Compound, Symmetry, Method, Result
Sc-Ni compound Sc2Ni3, I4/mmm, r2SCAN meta-GGA, volume per atom 14 Å³/atom
SrPd2Si2, I4/mmm, r2SCAN meta-GGA, "root mean square atomic displacement (Sr, ∥ c, 298 K) 0.082 angstrom; u_rms,⊥c(Sr, 298 K) 0.084 angstrom; root mean square atomic displacement (Pd, ∥ c, 298 K) 0.082 angstrom; u_rms,⊥c(Pd, 298 K) 0.098 angstrom; root mean square atomic displacement (Si, ∥ c, 298 K) 0.090 angstrom; u_rms,⊥c(Si, 298 K) 0.085 angstrom"